Within MACE-MPA-0 (machine-learned potential), ordered PbHgSe0.5Te1.5 (space group R-3m, #166) is found to have a lowest zone-center optical phonon frequency (negative if imaginary) of -62.06 cm-1.
Sr2AuGe (space group P4/mmm) was studied in r2SCAN, where its avg. Bader charge (Sr) equals 1.36 e, its avg. Bader charge (Au) equals -1.21 e and its avg. Bader charge (Ge) equals -1.50 e.
Within r2SCAN+U, NbO6V2 (space group Pc, #7) is found to have a calculated E_g (direct) of 0.38 eV.
The (001) surface plane of C3N4Na4 (space group I-42d, #122) was studied in r2SCAN, where its surface formation energy equals 0.16 J/m².
Within r2SCAN, BNi (space group P63/mmc, #194) is found to have a lowest zone-center optical phonon frequency (negative if imaginary) of 199.6 cm-1.
Holes in NdVO4 (space group I41/amd) was studied in r2SCAN+SOC, where its maximum PF/τ at 300 K equals 28 ×10¹⁰ W/(m K² s), its maximum PF/τ at 600 K equals 50 ×10¹⁰ W/(m K² s) and its maximum PF/τ at 900 K equals 59 ×10¹⁰ W/(m K² s).
Within r2SCAN+SOC, Co4AsP3 (space group Pm) is found to have a spin contribution to the magnetization of 0.15 T.
Within r2SCAN, the (100) surface of Ba3Ta5O15 (space group P4/mbm) (ending in TaO (out of TaO2) over O (out of TaO2), Ba, O, O, TaO, O, O, BaTaO, O, O, TaO, O, O, Ba and TaO2) is found to have a mean in-plane tensile surface stress of 0.4 N/m.
The (001) surface plane of orthorhombic GeNi (space group Pnma, #62) (Ge termination above Ni) was studied in r2SCAN, where its work function Φ equals 4.54 eV.
Within r2SCAN, AsN2S2Y6 (space group C2/m, #12) is found to have a nitrogen 2p occupation number per atom of 4.2, a normalized first moment of the occupied N 2p projected density of states about E_F of -3.67 eV, a sulfur 3p occupation number per atom of 4.6 and a normalized first moment of the occupied S 3p projected density of states about E_F of -5.08 eV.
Within r2SCAN+U, AgCr2O7Sc (space group C2, #5) is found to have a μ_0M_s of 0.16 T and an electron spin polarisation at ε_F of 100 %.
Within r2SCAN+rVV10, glassy Hf0.76La0.14Al0.1O1.88 (remark: a learned potential made the glass; this method failed its lab check; its conductivities tend to be low) is found to have a thermal conductivity (Allen-Feldman, 100 K) of 0.400 W/(m·K), a thermal conductivity (Allen-Feldman, 150 K) of 0.550 W/(m·K), a thermal conductivity (Allen-Feldman, 200 K) of 0.664 W/(m·K), a thermal conductivity (Allen-Feldman, 250 K) of 0.747 W/(m·K), a thermal conductivity (Allen-Feldman, 400 K) of 0.881 W/(m·K) and a thermal conductivity (Allen-Feldman, 500 K) of 0.923 W/(m·K).
ordered Sr0.5Ca0.5GeN2 (space group I-4, #82) was studied in r2SCAN, where its electron Fröhlich coupling constant equals 1.05, its electron polaron binding energy equals 65 meV, its polaron-renormalized electron effective mass equals 0.38 m0, its valence-band Fröhlich constant equals 2.06, its E_b (hole polaron) equals 133 meV and its polaron effective mass m_p* (holes) equals 2.0 m0.
Br2I2In2Sn (space group C2/m, #12) was studied in SevenNet-l3i5 (machine-learned potential), where its lowest zone-center optical phonon frequency (negative if imaginary) equals -39.20 cm-1.
Al4LaOs (space group Pmma, #51) (+2.4% (010) biaxial strain) was studied in PBEsol, where its V/N equals 19.6 Å^3/atom.
MnZr5 (space group P4/mmm, #123) was studied in r2SCAN, where its magnetic moment at the Mn site equals 3.76 Bohr magnetons.
Within HLE17, V_Al^{0} (site 3 of 3) in Al6Ni5Pt (space group P4/mmm, #123) (supercell of 48 atoms) is found to have an electronic density of states near the Fermi level (within about 0.4 eV) of 0.366 states/eV per atom.
Within HSE06, ordered Cs0.2Rb0.8I (space group R-3m, #166) is found to have a calculated energy band gap of 4.92 eV.
Within PET-MAD-S 1.6+D3(BJ) (machine-learned potential), HNbS2 (space group R3m, #160) is found to have a V/N of 15.4 Å^3/atom.
Na_i migration in rutile O2Ti (+1 charge state) was studied in RPA+ on HSE06's orbitals (remark: this method missed its lab check), where its [0 0 1] migration barrier equals 0.13 eV.
Within LDA, TaRu5Si4 (space group P4/mmm) (+1.5% biaxial strain in the (110) plane) (remark: doubtful) is found to have an elastic strain energy of 7.258 meV per atom.
Br10IrLa6 (space group P-1, #2) was studied in r2SCAN+rVV10 shifted to the HSE06 gap, where its index of refraction at 11° to the a-axis for a wavelength of 589 nm equals 1.71, its n (λ = 589 nm, E at 26° to b) equals 1.86 and its refractive index (589 nm, 49° from c) equals 2.16.
Sb_Te in Ga2Te5 (space group I4/m, #87) (Wyck. 8h, x/a = 0.19, y/b = 0.33, z/c = 0, allowed chemical potentials that minimize the defect's E_f) was studied in r2SCAN+rVV10 with HSE06 band edges (remark: further charges may be stable), where its defect formation energy at mid-gap equals 0.88 eV.
Bi2Pb2Se5 (space group P-3m1, #164) was studied in r2SCAN shifted to the HSE06 gap+SOC, where its calculated onset energy in excess of the band gap E_g equals 0.19 eV, its direct-transition absorption onset at α = 10 × 10⁴ cm⁻¹ equals 1.18 eV, its direct-transition absorption coefficient α(589 nm) equals 58 per μm and its photovoltaic efficiency limit of a 0.5 μm film from direct optical transitions equals 5.7 %.
O7P2Th (space group Pa-3, #205) was studied in r2SCAN, where its V/N equals 18.1 Å^3/atom.
Within r2SCAN+rVV10 shifted to the HSE06 gap, C12H8CdN8 (space group C2/c, #15) is found to have a static refractive index n(0) of 1.96, an electronic dielectric constant of 3.82, an optical constant n at 589 nm of 2.04, a static electronic birefringence of 0.702, a birefringence at 589 nm of 0.816 and an Abbe number (ν_d) of 14.
Within PET-MAD-S 1.6 (machine-learned potential), Ca2InPd (space group P4/mmm, #123) is found to have a bulk modulus of 47 GPa.
O6Pb2RuSr (space group R-3, #148) was studied in r2SCAN, where its calculated energy band gap equals 0.00 eV.
Within r2SCAN, Mn2Ni4Zr3 (space group P-1, #2) is found to have a bulk modulus of 143 GPa.
InMg2SnSr (space group I4mm, #107) was studied in PBEsol, where its C33 equals 88.09 GPa, its C44 equals 31.42 GPa, its Poisson's ratio (Voigt–Reuss–Hill average) equals 0.224, its longitudinal wave speed c_L in a polycrystal equals 4.157 km s⁻¹, its shear sound speed (polycrystalline) equals 2.479 km s⁻¹ and its Debye temperature Θ_D from the average sound velocity equals 271.4 K.
Within r2SCAN+rVV10, AlGaMgSe3Te (space group P1, #1) is found to have a formation energy per atom of -0.93 eV/atom.
CaO5Sc2Sr (space group P4/mmm, #123) was studied in r2SCAN, where its crystal density equals 3.86 g/cm^3, its E_hull (compound itself excluded from the hull) equals 225 meV per atom and its cohesive energy per atom equals 6.23 eV/atom.